* KTiSn2Cl8 (P2/m, No. 10): r2SCAN+U+rVV10 abs(m_spin) on Ti (SOC) 0.83 μB
* Hf2FeCo (P4/mmm): r²SCAN abs(m_spin) on Hf (SOC) 0.27 μB, abs(m_spin) on Fe (SOC) 1.20 μB, abs(m_spin) on Co (SOC) 1.28 μB, net spin moment with SOC 1.20 μB per formula unit